Calculated properties

B2NP (#31)
functional: r²SCAN+D4
hole eff. mass (directional harmonic avg.): 0.349 m_0

C2Mo2N2NbTa (#25)
functional: DFT-r2SCAN
V/N: 10.6 Å3/atom

Rh5Sr8 (#221)
functional: DFT-r2SCAN
Im ε_inter at ħω = 0.5 eV: 23
Im ε_inter at ħω = 0.75 eV: 17
Im ε_inter at ħω = 1 eV: 13
Im ε_inter at ħω = 1.25 eV: 18
Im ε_inter at ħω = 1.5 eV: 25
Im ε_inter at ħω = 2 eV: 11

Al3AsP2 (#119)
functional: PET-OMat-S (machine-learned potential)
E_form: -0.57 eV/atom